DFT results

We ran PBEsol on ordered CoGa0.5Al0.5 in No. 225 and found that its cell volume V is 181.3 Å³, its number of atoms in the cell is 16 and its volume per atom is 11.33 Å³.

When HoLiSe2 in No. 166 is calculated with PBEsol, the conventional cell volume (hexagonal axes, 12 atoms) is 264.2 Å³.

We ran r2SCAN on Li2MgN4Zr2 in No. 166 and found that its unit cell volume (hexagonal axes) is 288.9 Å³, its number of formula units Z is 3 and its volume per atom is 10.70 Å³.

We ran r2SCAN on WC-type niobium nitride and found that its unit cell volume (2 atoms) is 21.72 Å³.

When Co2Hf in No. 227 is calculated with revTPSS, the unit cell volume is 309.8 Å³ and the number of atoms in the cell is 24.

We ran PBEsol on AlHf2O8Ta in No. 121 and found that its cell volume V is 247.7 Å³ and its number of formula units Z is 2.

When CeCo3Mn2P3 in No. 63 is calculated with PBE, the unit cell volume is 471.2 Å³ and the number of formula units Z is 4.

We ran r2SCAN+rVV10 on K3CeNp2Te6 in C2/m and found that its volume of the conventional unit cell (24 atoms) is 890.6 Å³ and its volume per atom is 37.11 Å³.

When KCr4S8 in R-3m is calculated with r2SCAN, the cell volume V (hexagonal axes, Z = 3) is 908.7 Å³.

When CoO6Y3 in No. 36 is calculated with PBE+U, the unit-cell volume (40 atoms) is 539.2 Å³ and the volume per atom is 13.48 Å³.

When AuSiSr in No. 119 is calculated with HSE06, the cell volume is 295.1 Å³, the number of atoms in the cell is 12 and the volume per atom is 24.59 Å³.

We ran PBEsol on Ag5Br2Cl3 in No. 71 and found that its cell volume is 424.7 Å³ and its number of formula units Z is 2.

When MoNbSi6W in No. 42 is calculated with r2SCAN, the unit cell volume (36 atoms) is 496.2 Å³.

When Ba8Bi4O3 in C2 is calculated with r2SCAN+rVV10, the conventional cell volume (30 atoms) is 1108 Å³.

When ordered TaSi0.5Ge0.5 in No. 47 is calculated with PBE, the volume of the conventional unit cell is 65.75 Å³ and the number of atoms in the cell is 4.

We ran r2SCAN on CoNi3Si8 in No. 139 and found that its unit cell volume is 305.8 Å³, its number of formula units Z is 2 and its volume per atom is 12.74 Å³.

When As2BiIn4N in No. 160 is calculated with PBEsol, the conventional cell volume (hexagonal axes) is 642.3 Å³ and the number of formula units Z is 3.

When β-magnesium arsenide is calculated with HSE06, the unit cell volume (Z = 1) is 105.4 Å³ and the volume per atom is 21.08 Å³.

When baddeleyite-type TiO2 in P21/c is calculated with PBEsol, the cell volume (Z = 4) is 114.7 Å³.

When anatase-type zirconia is calculated with PBE, the cell volume V is 173.4 Å³ and the number of formula units Z is 4.

When CuAu-ordered InGaSb2 in P-4m2 is calculated with PBEsol, the cell volume is 125.5 Å³ and the number of formula units Z is 1.

When Cs2O5SSe in No. 1 is calculated with LDA, the unit cell volume is 190.0 Å³ and the number of formula units Z is 1.

When Cu2La in No. 141 is calculated with r2SCAN, the volume of the conventional unit cell (12 atoms) is 250.2 Å³ and the volume per atom is 20.85 Å³.

When Au7Ti5 in No. 12 is calculated with r2SCAN, the cell volume V is 404.8 Å³, the number of atoms in the cell is 24 and the volume per atom is 16.87 Å³.

When Pt5PbGe in P4/mmm is calculated with HSEsol, the unit-cell volume is 114.1 Å³ and the number of formula units Z is 1.

We ran PBE on BrKO3 in No. 160 and found that its unit-cell volume (hexagonal axes) is 278.5 Å³ and its number of formula units Z is 3.

When silicon tetraiodide in No. 121 is calculated with r2SCAN+D3(BJ), the unit-cell volume is 436.2 Å³ and the number of formula units Z is 2.

We ran r2SCAN on scandium tantalate in No. 65 and found that its cell volume V is 142.4 Å³ and its number of atoms in the cell is 12.

When AlInMgSe4 in No. 82 is calculated with PET-MAD-S 1.6 (machine-learned potential), the unit-cell volume (14 atoms) is 383.8 Å³.

When ZnCrSiO5 in P-1 is calculated with r2SCAN+U, the conventional cell volume is 170.4 Å³, the number of atoms in the cell is 16 and the volume per atom is 10.65 Å³.

We ran r2SCAN on AsFe2LaN in No. 63 and found that its unit-cell volume is 309.2 Å³ and its number of formula units Z is 4.

We ran PET-OMAD-S (machine-learned potential) on GaIn3N4 in No. 156 and found that its unit cell volume is 116.0 Å³, its number of formula units Z is 1 and its volume per atom is 14.50 Å³.